DFT results

1. Al3NbO20Ta2Ti4 (Pnc2): r2SCAN calculated direct gap E_g^dir 2.78 eV
2. delafossite CuGaO2 (R-3m), Ga-on-Cu antisite (Ga_Cu): r2SCAN with HSE06 band edges (remark: further charges may be stable) unpaired electron count at charge +2 0.00, unpaired electron count at charge +1 1, unpaired electron count at charge 0 0.00
3. Co3Ge4MnY2 (P-4m2): r2SCAN electron occupation of the 4d subshell per yttrium atom 2.2, centroid of the occupied Y 4d PDOS (E_F = 0) -2.68 eV, electron occupation of the 3d subshell per manganese atom 5.6, centroid of the occupied Mn 3d PDOS (E_F = 0) -2.93 eV, electron occupation of the 3d subshell per cobalt atom 8.0, centroid of the occupied Co 3d PDOS (E_F = 0) -1.77 eV
4. Ca2Zn7Ga (P-4m2): r2SCAN reflection dip wavelength λ_dip 400 nm, dip reflectance 45 %
5. Ca2MnTe3 (Cmcm): r2SCAN mean-field critical temperature 198 K, T_CW -248 K
6. N3Na3Re (P21/c): r2SCAN total magnetic moment per atom 0.00 μB per atom
7. tetragonal FLaO, O-on-F antisite (O_F): r2SCAN with HSE06 band edges (remark: further charges may be stable) acceptor level (0/-) above E_v 1.40 eV, acceptor level (0/-) below E_c 4.96 eV
8. PdO2 (Pnnm), (100) surface, ending in O over Pd, from the bulk band edges: HSE06 valence band maximum below the vacuum level 8.49 eV
9. C5Nb4 (I4/m): PBEsol+DMFT largest long-lived d-shell local moment in the paramagnetic state 0.028 μB, largest instantaneous d-shell moment m_inst 1.630 μB, quasi-particle mass in units of the bare band mass 1.027
10. Ge0.943Pb0.057Te (R3m), random alloy: HSE06 calculated E_gap 0.77 eV
11. GaNbO6Sr2 (I4/m), O vacancy (V_O), 4e site at (0, 0, 0.25), most favorable growth conditions for the defect: r2SCAN with HSE06 band edges (remark: further charges may be stable) formation energy in the +2 charge state with the Fermi level at the valence band maximum -4.92 eV, formation energy in the +1 charge state with the Fermi level at the valence band maximum -1.39 eV, formation energy in the 0 charge state with the Fermi level at the valence band maximum 2.06 eV, formation energy in the -1 charge state with the Fermi level at the valence band maximum 6.22 eV, formation energy in the -2 charge state with the Fermi level at the valence band maximum 10.70 eV, formation energy in the -3 charge state with the Fermi level at the valence band maximum 15.76 eV
12. Au3NbZn2 (P4/mmm): r2SCAN reflectivity at 450 nm 53 %, reflectivity at 550 nm 54 %, reflectivity at 633 nm 56 %, reflectivity at 650 nm 56 %
13. FrCmS2 (R-3m): r2SCAN+rVV10 shifted to the HSE06 gap static refractive index n(0) 2.26, electronic contribution to the dielectric constant 5.13, real part of the complex refractive index at 589 nm 2.39, static electronic birefringence 0.089, birefringence at 589 nm 0.120, Abbe number 12
14. film of tetragonal Cu2S (101) on tetragonal Sr2ZnN2 (001): r2SCAN+rVV10 interfacial work of separation 1.06 J m-2, minimum distance across the interface d_min 1.80 angstrom, interface dipole Δ 2.68 eV
15. Pd3Ta2 (I4/mmm): r2SCAN formation enthalpy -0.31 eV/atom
16. AuK2Sb (Cmcm): LDA elastic Debye temperature θ_D 144.6 K
17. FeMn3Ta2 (R-3m): r2SCAN formation enthalpy -0.07 eV/atom
18. NbS2Se2Tl3 (Fmm2): r2SCAN shifted to the HSE06 gap + SOC static refractive index n(0) 2.81, electronic contribution to the dielectric constant 7.89, real part of the complex refractive index at 589 nm 3.20, static electronic birefringence 0.017, birefringence at 589 nm 0.046, direct absorption edge (α = 1 μm⁻¹) 2.45 eV
19. Hf2In2P2Se12 (P-1): r2SCAN+rVV10 atomic volume 25.8 A^3/atom
20. BaRu2C2 (Fddd): r2SCAN mean net atomic charge of Ba from Bader analysis 1.22 e, mean net atomic charge of Ru from Bader analysis 0.36 e, mean net atomic charge of C from Bader analysis -0.97 e
21. Cl5NaNpRb (C2/c): r2SCAN+rVV10 valence band effective density of states N_v at 300 K 4e+20 per cm³, splitting between the top valence band and the next same-spin band 0.00 eV, energy separation between the spin-up and spin-down valence-band maxima 2.89 eV
22. Sr2CaWO6 (P21/c), Ca on Sr's site, in the growth that favours it most: r2SCAN with HSE06 band edges (remark: further charges may be stable) midgap formation energy 0.17 eV
23. rock salt IRb: r2SCAN+rVV10 static ε_r 4.6; vs expt.: static permittivity 4.91 (NaCl type)
24. BaAgI2Br (C2): PBEsol electron effective mass m* 0.29 m_e